Sr2Fe2OS2Br2 (I4/mmm) by MACE-MPA-0 (machine-learned potential) => lowest ω_opt(Γ) (< 0 if imaginary) -120.9 cm-1